First-principles data

Task: estimate the PBE result for NiAs-type PtBi.
Answer: unit cell volume (Z = 2) 94.31 Å³

Q: What does MS2 give for fluorite UO2?
A: The cell volume V (Z = 4) is 159.2 Å³.

Task: estimate the r2SCAN result for PbMg2ZrO6 (R3).
Answer: unit cell volume (hexagonal axes, Z = 3) 357.0 Å³ and volume per atom 11.90 Å³

Task: estimate the HSE06 result for Cu2Co2PtNi (P4/mmm) (remark: doubtful).
Answer: conventional cell volume 77.66 Å³ and number of atoms in the cell 6

Task: estimate the PBE result for CdPbSSe (P3m1).
Answer: unit cell volume (4 atoms) 131.3 Å³

Q: What does r²SCAN+rVV10 give for Na17CaMg18RhBi17 (Cm)?
A: The cell volume V (108 atoms) is 3027 Å³.

Task: estimate the SevenNet-l3i5 (machine-learned potential) result for Li2HfO3 (C2/m).
Answer: unit cell volume (24 atoms) 248.9 Å³ and volume per atom 10.37 Å³

Q: What does PBEsol give for NbPtCuAl (F-43m)?
A: The cell volume (Z = 4) is 236.9 Å³.

Q: What does HSEsol give for high-temperature monoclinic Bi2MoO6?
A: The cell volume V is 2127 Å³ and the number of formula units Z is 16.

Task: estimate the BLYP result for CaBi2Pb (P4/mmm).
Answer: conventional cell volume (4 atoms) 136.2 Å³ and volume per atom 34.05 Å³

Q: What does r2SCAN give for Sc4PAsBiSb (Imma)?
A: The cell volume is 732.5 Å³ and the number of atoms in the cell is 32.

Task: estimate the PBEsol result for CdZrSb2 (R3m).
Answer: unit cell volume (hexagonal axes, Z = 3) 317.2 Å³ and volume per atom 26.44 Å³

Task: estimate the PBEsol result for zinc-blende GaP (F-43m).
Answer: volume of the conventional unit cell (8 atoms) 161.3 Å³

Q: What does r²SCAN+D3(BJ) give for LuCl3 (Pmmn)?
A: The unit cell volume (Z = 2) is 211.6 Å³ and the volume per atom is 26.45 Å³.

Q: What does r²SCAN+rVV10 give for KTiO2F (Pmma)?
A: The cell volume V is 121.6 Å³ and the number of formula units Z is 2.

Task: estimate the SevenNet-l3i5 (machine-learned potential) result for Mg2CdSe3 (Cc).
Answer: unit-cell volume 671.8 Å³, number of atoms in the cell 24 and volume per atom 27.99 Å³